Computed values

At the r²SCAN+rVV10 level, HgTl₂SiSe₄ in #121 shows a K0 of 33 GPa. At the DFT-r2SCAN level, WYN₃ in #15 shows a K0 of 72 GPa. According to DFT-r2SCAN, ScZrTi2Sb2 in I4mm has a K0 of 106 GPa. At the DFT-PBEsol level, GaTl₃Co₄Lu₄ in #25 shows a K0 of 85 GPa. According to DFT-r2SCAN, NbMgO₃F in #12 has a K0 of 121 GPa. At the DFT-r2SCAN level, Ga3BN4 in P-43m shows a K0 of 231 GPa. At the DFT-r2SCAN level, Fe6Ga5 in C2/m shows a K0 of 135 GPa. At the DFT-HSE06 level, MoLi₆O₆ in #148 shows a K0 of 70 GPa. At the DFT-PBEsol level, HgMgTe₂ in #31 shows a K0 of 39 GPa. At the r²SCAN+rVV10 level, Bi₂CdBa in #139 shows a K0 of 36 GPa. At the DFT-r2SCAN level, Mo₂TiB₂ in #127 shows a K0 of 280 GPa. According to DFT-r2SCAN, B₂Al₃As₄Sb in #44 has a K0 of 86 GPa.